First-principles data

HfNiAl2 (space group Cmcm) | r2SCAN meta-GGA | Hf 5d PDOS at E_F (states/eV/Hf atom): 0.65 | Ni 3d PDOS at E_F (states/eV/Ni atom): 0.27 | Al 3p PDOS at E_F (states/eV/Al atom): 0.16
Mg2Au2SbAs (space group Pm) | r2SCAN meta-GGA | Au 5d PDOS at E_F (states/eV/Au atom): 0.032 | Sb 5s PDOS at E_F (states/eV/Sb atom): 0.015 | Sb 5p PDOS at E_F (states/eV/Sb atom): 0.16 | As 4s PDOS at E_F (states/eV/As atom): 0.036 | As 4p PDOS at E_F (states/eV/As atom): 0.17